Simulation summary

tetragonal CrAuAl2 (space group P4/mmm, tetragonal) / r2SCAN meta-GGA / Cr 3d contribution to N(E_F) in states per eV per Cr atom: 0.61 / Au 5d contribution to N(E_F) in states per eV per Au atom: 0.086 / Al 3p contribution to N(E_F) in states per eV per Al atom: 0.21
orthorhombic HfAg (space group Pmma, orthorhombic) / vdW-DF-cx / DOS within ~0.2 eV of E_F: 0.965 states/eV per atom / Fermi-surface average of v_F: 3.481 10⁵ m/s
hexagonal HfMnSi (space group P-62m, hexagonal) / r2SCAN meta-GGA / formation enthalpy: -0.72 eV per atom
orthorhombic Ga5P3As2 (space group Imm2, orthorhombic), (1 0 0)-oriented surface, 7.8 Å thick / r2SCAN meta-GGA / surface IP: 5.44 eV
monoclinic PdGeSb (space group P2_1/c, monoclinic) / HSE06 hybrid DFT / computed electronic band gap: 0.00 eV
kieserite-type MgSeO4·H2O (space group C2/c, monoclinic) / r2SCAN meta-GGA / formation enthalpy: -1.42 eV per atom [measured: MgSeO4(H2O)1 (phase not stated): formation enthalpy -1294.4 kJ/mol (298 K)]
monoclinic Ag2ZnSnS4 (silver zinc tin sulfide) (space group C2, monoclinic) / r2SCAN50 / computed electronic band gap: 4.21 eV
monoclinic C8H12Br4CuN6 (space group P2_1/c, monoclinic) / r2SCAN+rVV10 / effective mass of electrons: 33.00 mₑ